First-principles data

compound & space group & functional & result \\
\hline
La3SbO3 & C2/m & r²SCAN & hole Fröhlich parameter α$_h$ 1.60; hole-polaron binding energy E$_b$ 67 meV; polaron-renormalised hole mass 0.71 m0; average LO phonon energy 40 meV \\
BaMgCr$_2$O$_8$ & P$\bar{3}$m1 & r²SCAN & hole Fröhlich parameter α$_h$ 7.04; average LO phonon energy 39 meV \\
Ba2Se3S & P1 & r²SCAN+rVV10 and r²SCAN & hole Fröhlich parameter α$_h$ 2.89; hole-polaron binding energy E$_b$ 54 meV; polaron-renormalised hole mass 2.8 m0; average LO phonon energy 18 meV \\